crystal & space group & case & method & remark & result \\
\hline
Mg4TeSe2S & P-4m2 & F on Te's site, in the growth that favours it most & r2SCAN+rVV10 with HSE06 band edges & - & formation energy with Fermi level at valence band top (charge +1) -0.46 eV; formation energy with Fermi level at valence band top (charge 0) 1.27 eV; formation energy with Fermi level at valence band top (charge -1) 3.63 eV \\
CaBi2O4 & No. 15 & point defect Sn_Bi, 8f site at (0.08, 0.26, 0.99), most favorable growth conditions for the defect & r2SCAN with HSE06 band edges & - & formation energy with Fermi level at valence band top (charge +1) 0.18 eV; formation energy with Fermi level at valence band top (charge 0) 1.75 eV; formation energy with Fermi level at valence band top (charge -1) 3.56 eV \\
tetragonal silicon disulfide & No. 122 & point defect Cl_S, at the chemical potential limit most favorable to the defect & r2SCAN with HSE06 band edges & - & formation energy with Fermi level at valence band top (charge +1) -0.77 eV; formation energy with Fermi level at valence band top (charge 0) 1.88 eV; formation energy with Fermi level at valence band top (charge -1) 4.98 eV \\
wurtzite boron phosphide & - & point defect V_B, at the chemical potential limit most favorable to the defect & r2SCAN with HSE06 band edges & further charges may be stable & formation energy with Fermi level at valence band top (charge 0) 3.10 eV; formation energy with Fermi level at valence band top (charge -1) 3.92 eV; formation energy with Fermi level at valence band top (charge -2) 5.41 eV; formation energy with Fermi level at valence band top (charge -3) 7.77 eV \\
bismuth telluride & No. 12 & point defect F_Te, most favourable growth environment for this defect, position 4i, (x, y, z) = (0.43, 0, 0.14) & r2SCAN+rVV10 with HSE06 band edges & - & formation energy with Fermi level at valence band top (charge +1) 0.46 eV; formation energy with Fermi level at valence band top (charge 0) 0.99 eV; formation energy with Fermi level at valence band top (charge -1) 1.87 eV \\
Rb2Mg5As4 & No. 63 & point defect V_Mg, 4c position, (x, y, z) = (0, 0.01, 0.25), growth chemical potentials minimizing the defect's E_form & r2SCAN+rVV10 with HSE06 band edges & - & formation energy with Fermi level at valence band top (charge 0) 1.89 eV; formation energy with Fermi level at valence band top (charge -1) 2.36 eV; formation energy with Fermi level at valence band top (charge -2) 3.51 eV \\
In2Te2Se & No. 9 & point defect Sn_In, at (0.05, 0.26, 0.51) on Wyckoff site 4a, growth optimized to form this defect & r2SCAN+rVV10 with HSE06 band edges & - & formation energy with Fermi level at valence band top (charge +1) -0.32 eV; formation energy with Fermi level at valence band top (charge -1) 2.12 eV \\
2H-silver aluminate & - & point defect Be_Al, assuming phase equilibrium with the bulk decomposition products & r2SCAN with HSE06 band edges & further charges may be stable & formation energy with Fermi level at valence band top (charge 0) 2.84 eV; formation energy with Fermi level at valence band top (charge -1) 3.40 eV \\
CuMg2AlSe4 & I-42m & Er replacing Cu, under the most favorable growth conditions for the defect & r2SCAN with HSE06 band edges & - & formation energy with Fermi level at valence band top (charge +2) -0.12 eV; formation energy with Fermi level at valence band top (charge +1) 1.65 eV; formation energy with Fermi level at valence band top (charge 0) 4.17 eV; formation energy with Fermi level at valence band top (charge -1) 7.11 eV; formation energy with Fermi level at valence band top (charge -2) 9.91 eV \\
CuPt-ordered GaAlAs2 & No. 160 & point defect Si_Ga, at the chemical potential limit most favorable to the defect & r2SCAN with HSE06 band edges & - & formation energy with Fermi level at valence band top (charge +1) -0.51 eV; formation energy with Fermi level at valence band top (charge 0) 1.20 eV; formation energy with Fermi level at valence band top (charge -1) 3.32 eV \\
Cd3ZnTe4 & No. 215 & point defect Te_Cd, at the chemical potential limit most favorable to the defect & r2SCAN+rVV10 with HSE06 band edges & further charges may be stable & formation energy with Fermi level at valence band top (charge +3) 1.80 eV; formation energy with Fermi level at valence band top (charge +2) 0.88 eV; formation energy with Fermi level at valence band top (charge +1) 1.06 eV; formation energy with Fermi level at valence band top (charge 0) 1.53 eV; formation energy with Fermi level at valence band top (charge -1) 2.93 eV; formation energy with Fermi level at valence band top (charge -2) 4.22 eV \\
Bi3B5O12 & Pnma & Ge on B's site, site 4c at 0.2 0.25 0.99, in the growth that favours it most & r2SCAN+rVV10 with HSE06 band edges & further charges may be stable & formation energy with Fermi level at valence band top (charge +1) -1.49 eV \\
Sr6CaHf(BO3)6 & R-3 & N on O's site, site 18f at 0.04 0.16 0.38, in the growth that favours it most & r2SCAN with HSE06 band edges & - & formation energy with Fermi level at valence band top (charge +1) 1.87 eV; formation energy with Fermi level at valence band top (charge 0) 2.50 eV; formation energy with Fermi level at valence band top (charge -1) 4.86 eV \\
Na3SmBr6 & R-3 & Zr on Sm's site, in the growth that favours it most & r2SCAN+rVV10 with HSE06 band edges & - & formation energy with Fermi level at valence band top (charge +1) -2.91 eV; formation energy with Fermi level at valence band top (charge 0) 0.40 eV; formation energy with Fermi level at valence band top (charge -1) 5.17 eV \\
ZnBeSi2N4 & No. 82 & point defect Al_Be, at the chemical potential limit most favorable to the defect & r2SCAN with HSE06 band edges & - & formation energy with Fermi level at valence band top (charge +1) -2.81 eV; formation energy with Fermi level at valence band top (charge 0) 1.90 eV \\
MgCdO2 & No. 160 & point defect Al_Mg, at the chemical potential limit most favorable to the defect & r2SCAN with HSE06 band edges & - & formation energy with Fermi level at valence band top (charge +1) -2.06 eV; formation energy with Fermi level at valence band top (charge 0) 0.06 eV \\
Ge3TeSe2 & No. 156 & point defect Ga_Ge, 1c (2/3, 1/3, 0.68), at the chemical potentials most favorable to the defect & r2SCAN+rVV10 with HSE06 band edges & - & formation energy with Fermi level at valence band top (charge 0) 0.85 eV; formation energy with Fermi level at valence band top (charge -1) 0.85 eV \\
Ag2ZnIn2S5 & Cm & Zn vacancy, in the growth that favours it most & r2SCAN with HSE06 band edges & further charges may be stable & formation energy with Fermi level at valence band top (charge -1) 1.49 eV; formation energy with Fermi level at valence band top (charge -2) 2.47 eV \\
K5AgO2S & P4/mmm & N on O's site, in the growth that favours it most & r2SCAN+rVV10 with HSE06 band edges & - & formation energy with Fermi level at valence band top (charge +1) 2.12 eV; formation energy with Fermi level at valence band top (charge 0) 2.99 eV; formation energy with Fermi level at valence band top (charge -1) 5.30 eV \\
K3Cd2SbO6 & No. 12 & point defect V_O, most favourable growth environment for this defect, position 4i, (x, y, z) = (0.27, 0, 0.69) & r2SCAN with HSE06 band edges & further charges may be stable & formation energy with Fermi level at valence band top (charge +2) -2.56 eV; formation energy with Fermi level at valence band top (charge +1) -0.65 eV; formation energy with Fermi level at valence band top (charge 0) 1.57 eV \\
LaVO4 & P21/c & V vacancy, in the growth that favours it most & r2SCAN with HSE06 band edges & - & formation energy with Fermi level at valence band top (charge -3) 13.20 eV; formation energy with Fermi level at valence band top (charge -4) 17.26 eV; formation energy with Fermi level at valence band top (charge -5) 20.08 eV \\
m-hafnium oxide & - & point defect Cr_i, at the chemical potential limit most favorable to the defect & r2SCAN with HSE06 band edges & - & formation energy with Fermi level at valence band top (charge +6) -6.80 eV; formation energy with Fermi level at valence band top (charge +5) -7.23 eV; formation energy with Fermi level at valence band top (charge +4) -7.08 eV; formation energy with Fermi level at valence band top (charge +3) -6.24 eV; formation energy with Fermi level at valence band top (charge +2) -4.09 eV; formation energy with Fermi level at valence band top (charge +1) -0.48 eV \\
HgCd2Se3 & Cc & interstitial Cd, in the growth that favours it most & r2SCAN+rVV10 with HSE06 band edges & further charges may be stable & formation energy with Fermi level at valence band top (charge +2) -0.24 eV; formation energy with Fermi level at valence band top (charge +1) 0.67 eV; formation energy with Fermi level at valence band top (charge 0) 1.60 eV \\
CsPrS2 & No. 166 & point defect P_S, at the chemical potential limit most favorable to the defect & r2SCAN+rVV10 with HSE06 band edges & further charges may be stable & formation energy with Fermi level at valence band top (charge +3) -1.03 eV; formation energy with Fermi level at valence band top (charge +2) -0.08 eV; formation energy with Fermi level at valence band top (charge +1) 0.81 eV; formation energy with Fermi level at valence band top (charge 0) 1.58 eV; formation energy with Fermi level at valence band top (charge -1) 2.98 eV \\